Ni34Zr3O40 (space group I4/mmm) / r²SCAN+U / Debye sound velocity 4.26 km/s / highest acoustic velocity v_max over all propagation directions 7.15 km/s / lowest elastic wave velocity along any direction 3.66 km/s / polycrystalline acoustic impedance 44.6 MRayl / minimum lattice thermal conductivity at 300 K (Cahill model) 1.40 W/m·K